Compound; Symmetry; Method; C_V,m at 50 K [J/(mol K)]; C_V,m at 100 K [J/(mol K)]; C_V,m at 200 K [J/(mol K)]; C_V,m at 298 K [J/(mol K)]; C_V,m at 600 K [J/(mol K)]; C_V,m at 1000 K [J/(mol K)]
Cs2GaSb2; Pnma; r2SCAN+rVV10; 79.5; 105.5; 118.5; 122.0; 124.0; 124.5